DFT results

## rhombohedral sodium niobium oxide [R3c, No. 161]
MACE-MPA-0 (machine-learned potential) results
unit cell volume (hexagonal axes, 30 atoms): 378.1 Å³

## La2OsRu2Ni [C2/m]
r2SCAN results
cell volume (12 atoms): 220.4 Å³

## hexagonal Ge4 Ni6 Y1 [P-6m2, No. 187]
r2SCAN results
volume of the unit cell: 147.9 Å³
number of atoms in the cell: 11

## tetragonal Al5 Pt2 Rh3 [P4/mmm, No. 123]
MACE-MPA-0 (machine-learned potential) results
unit cell volume (Z = 1): 139.5 Å³

## trigonal Hg2 S3 Se1 Zn2 [P3m1, No. 156]
AM05 results
unit cell volume: 185.6 Å³
number of formula units Z: 1

## monoclinic Bi1 La2 Te2 Y1 [C2, No. 5]
HISS results
unit cell volume: 396.7 Å³
number of formula units Z: 2

## rhombohedral germanium monotelluride [R-3m, No. 166]
r2SCAN+rVV10 results
volume of the unit cell (hexagonal axes, 12 atoms): 341.5 Å³
volume per atom: 28.46 Å³

## tetragonal Au2 La3 [P4/mbm, No. 127]
PBEsol results
conventional cell volume: 278.5 Å³
number of formula units Z: 2

## CrB-type CaSi [Cmcm]
PBEsol results
unit cell volume: 184.1 Å³
number of formula units Z: 4
volume per atom: 23.01 Å³

## monoclinic Al1 In3 P2 Sb2 [Pm, No. 6]
BEEF-vdW results
volume of the conventional unit cell: 237.4 Å³
number of atoms in the cell: 8

## trigonal nickel(II) selenide [P-3m1, No. 164]
BEEF-vdW results
unit cell volume (Z = 2): 80.64 Å³
volume per atom: 20.16 Å³

## orthorhombic Co1 F6 Li1 Tl2 [Immm, No. 71]
r2SCAN+U results
volume of the conventional unit cell (20 atoms): 276.2 Å³

## Ca3SbAs [Pmmn]
r2SCAN+rVV10 results
unit cell volume: 296.1 Å³
number of formula units Z: 2

## galena (lead(II) sulfide)
PBEsol results
volume of the conventional unit cell: 205.4 Å³
number of atoms in the cell: 8
volume per atom: 25.68 Å³

## CaHfSb [P4/nmm]
optB88-vdW results
cell volume V: 156.2 Å³
number of atoms in the cell: 6

## orthorhombic boron nitride [Fmm2, No. 42]
rVV10 results
cell volume: 72.29 Å³
number of formula units Z: 4
volume per atom: 9.037 Å³

## rhombohedral Li1 Na1 Nb2 O6 [R3, No. 146]
PBE results
conventional cell volume (hexagonal axes, 30 atoms): 370.6 Å³

## Al3NTe3 [Cm]
r2SCAN+rVV10 results
unit-cell volume: 3702 Å³
number of formula units Z: 20
volume per atom: 26.44 Å³

## trigonal Ni1 Pt1 Te2 [P-3m1, No. 164]
PBE results
cell volume (4 atoms): 81.35 Å³

## α-Ga2O3 [R-3c]
PBE+D3(BJ) results
unit cell volume (hexagonal axes, Z = 6): 301.4 Å³
volume per atom: 10.05 Å³

## cubic trititanium aluminide [Fm-3m, No. 225]
MACE-MPA-0 (machine-learned potential) results
unit-cell volume (Z = 4): 259.8 Å³
volume per atom: 16.23 Å³

## rhombohedral Bi2 P6 Sn3 [R3m, No. 160]
MACE-MPA-0 (machine-learned potential) results
unit cell volume (hexagonal axes): 756.6 Å³
number of atoms in the cell: 33

## rhombohedral Mn7 Mo2 Ti4 [R-3m, No. 166]
r2SCAN results
conventional cell volume (hexagonal axes): 554.6 Å³
number of atoms in the cell: 39

## hcp magnesium metal
r2SCAN results
conventional cell volume: 45.10 Å³
number of atoms in the cell: 2

## hcp scandium
PBE results
unit-cell volume (2 atoms): 49.26 Å³
volume per atom: 24.63 Å³

## trigonal S3 Te1 Zn4 [P3m1, No. 156]
PET-OMat-S (machine-learned potential) results
unit cell volume: 179.2 Å³
number of formula units Z: 1
volume per atom: 22.39 Å³

## LaZnGa [P63/mmc]
HSEsol results
cell volume V (6 atoms): 137.3 Å³

## cubic F3 Hg1 Ni1 [Pm-3m, No. 221]
r2SCAN results
unit cell volume: 64.89 Å³
number of atoms in the cell: 5

## rhombohedral O21 Ru6 Sr7 [R3, No. 146]
r2SCAN results
cell volume (hexagonal axes): 1269 Å³
number of atoms in the cell: 102

## beta-sodium gallate
r2SCAN+rVV10 results
volume of the conventional unit cell: 206.9 Å³
number of formula units Z: 4

## cubic In6 O12 Sr4 Te1 [I-43m, No. 217]
PBEsol results
volume of the unit cell: 1062 Å³
number of formula units Z: 2
volume per atom: 23.09 Å³

## tetragonal Bi3 Ca5 O1 [I4/mcm, No. 140]
r2SCAN+rVV10 results
unit cell volume (36 atoms): 1012 Å³